{"compound": "KIn3Se4", "space_group": "I422", "system": "temperature: 600, bands: hse06, carriers: electrons, doping: 19", "method": "perturbation theory (r2SCAN)", "electronic permittivity, as AMSET was given it": 7.7}
{"compound": "BiGeTe3", "space_group": "P-31m, #162", "system": "temperature: 900, bands: hse06, carriers: holes, doping: 19", "method": "perturbation theory (r2SCAN)", "electronic permittivity, as AMSET was given it": 14.8}
{"compound": "rock-salt SrTe", "space_group": "Fm-3m, #225", "method": "perturbation theory (r2SCAN)", "electronic permittivity, as AMSET was given it": 5.4}